1. tetragonal Zn6CoSr (P4/mmm): r2SCAN+rVV10 magnetic moment 0.18 μB/atom
2. rhombohedral Al13Fe3 (R3c): r2SCAN magnetic moment 0.00 μB/atom
3. Rb2MnCr2Se6 (C2/m): r2SCAN+rVV10 magnetic moment 0.82 μB/atom
4. L12 Al3Lu: r2SCAN magnetic moment 0.00 μB/atom
5. Sc4Mg3Ga (P4/mmm): r2SCAN magnetic moment 0.10 μB/atom
6. tetragonal Mn2ScB2 (I4/mmm): r2SCAN magnetic moment 0.00 μB/atom
7. MoCo2Pt (P4/mmm): r2SCAN magnetic moment 0.61 μB/atom
8. monoclinic ScFeZn2O5 (C2/m): r2SCAN+U magnetic moment 0.00 μB/atom
9. monoclinic Al14Sr13 (C2/m): r2SCAN magnetic moment 0.04 μB/atom
10. orthorhombic Zn2Rh3V (Cmmm): r2SCAN magnetic moment 0.00 μB/atom
11. tetragonal Pt2OS (P-4m2): HSE06 magnetic moment 0.00 μB/atom
12. orthorhombic Ir3CoTi4 (Cmmm): HSE12 magnetic moment 0.27 μB/atom
13. monoclinic Ta4Co2Se13 (C2/m): r2SCAN+rVV10 magnetic moment 0.00 μB/atom
14. NaRuMo2O8 (C2/m): r2SCAN+U magnetic moment 0.08 μB/atom
15. hexagonal chromium mononitride (CrN) (P-6m2): r2SCAN magnetic moment 0.00 μB/atom
16. cubic Os2MnTi (Fm-3m): r2SCAN (remark: the magnetic order is undecided) magnetic moment 0.80 μB/atom
17. rhombohedral Cr2Ti2HfN5 (R3m), ε_biax = -3.6% in the (10-10) plane: TASK magnetic moment 0.49 μB/atom
18. rhombohedral YLa5Ge4 (R3): r2SCAN (remark: the magnetic order is undecided) magnetic moment 0.14 μB/atom
19. cubic IrFe2Ti (F-43m): r2SCAN magnetic moment 1.25 μB/atom
20. Sc5CCl8 (C2/m): r2SCAN magnetic moment 0.00 μB/atom
21. GdTlS2 (R-3m): HSE06 magnetic moment 1.75 μB/atom
22. tetragonal PtNiCu2 (P4/mmm), in the Cu2NiCo lattice: r2SCAN-L magnetic moment 0.00 μB/atom
23. tetragonal UPAs (P4/nmm): WC magnetic moment 0.43 μB/atom
24. rhombohedral CrNi2CuO6 (R-3m): r2SCAN+U magnetic moment 0.30 μB/atom